Computed values

HSE06, with the vacuum from r²SCAN+rVV10 predicts that the (001) surface of GeS2 (P42/nmc) has a surface ionization energy (HSE06) of 6.41 eV and a HSE06 electron affinity of the most stable surface of 4.15 eV. HSE06, with the vacuum from r²SCAN+rVV10 gives a (110)-oriented surface of CsLiO$_{4}$W (F-43m) (against: GaAs) a surface ionization energy (HSE06) of 8.31 eV and an E$_{vac}$ − E$_{C}$ (HSE06) of 2.38 eV. HSE06, with the vacuum from r²SCAN+rVV10 gives a (110)-oriented surface of chalcopyrite As$_{2}$CdGe (I-42d) a surface ionization energy (HSE06) of 5.09 eV and a HSE06 electron affinity of the most stable surface of 4.38 eV. HSE06, with the vacuum from r²SCAN+rVV10 gives the (110) surface of Ba4ZnN3F (I4mm) a surface ionization energy (HSE06) of 2.47 eV and an E$_{vac}$ − E$_{C}$ (HSE06) of 1.51 eV. HSE06, with the vacuum from r²SCAN+rVV10 predicts that the (001) surface of Cu4ZrS4 (I-42m) has a surface ionization energy (HSE06) of 7.02 eV and a HSE06 electron affinity of the most stable surface of 4.24 eV. HSE06, with the vacuum from r²SCAN+rVV10 predicts that the (100) surface of BiHgO2Cl (P21/m) has a surface ionization energy (HSE06) of 7.43 eV and a HSE06 electron affinity of the most stable surface of 4.32 eV. HSE06, with the vacuum from r²SCAN+rVV10 gives a (001)-oriented surface of CsLiS (P4/nmm) a surface ionization energy (HSE06) of 2.52 eV and an E$_{vac}$ − E$_{C}$ (HSE06) of -0.93 eV.